Calculated properties

r²SCAN run on Ga3ZnSc3Ge2 (space group P-62m) finished: Im ε_inter at ħω = 3 eV = 21, Im ε_inter at ħω = 5 eV = 8.3